HgTlF (space group #99); hybrid DFT (HSE06); calculated band gap E_g 0.61 eV
Au₂CuKS₂ (space group #13); hybrid DFT (HSE06); calculated band gap E_g 2.06 eV
PbSe (space group Fm-3m), on the lattice of BaSe; HSE06@PBE; calculated band gap E_g 1.20 eV; vs measured: unstrained PbSe (cubic, Fm-3m): band gap = 0.27 eV (300 K)
trirubidium antimonide (Rb₃Sb) (space group #194), on the lattice of K3Sb; DFT (PBEsol); calculated band gap E_g 0.19 eV; vs measured: unstrained Rb3Sb (β, Fm-3m): band gap = 1.0 eV